Simulation summary

HfTi3O8 in I-42m by PET-OMat-S+D3(BJ) (machine-learned potential) => conventional cell volume (24 atoms) 244.5 Å³